compound	space group	method	result
AgMnCdAlO4	No. 82	LDA	volume of the unit cell (Z = 2) 207.5 Å³
OsAl2	Pnma	PET-MAD-S 1.6 (machine-learned potential)	volume of the unit cell 168.0 Å³; number of formula units Z 4
Ti3W4B8	P42mc	GGA-PBEsol	volume of the unit cell (Z = 2) 293.7 Å³; volume per atom 9.790 Å³
Zr3Ti3Zn2Si	No. 189	GGA-PBEsol	volume of the unit cell (Z = 1) 158.5 Å³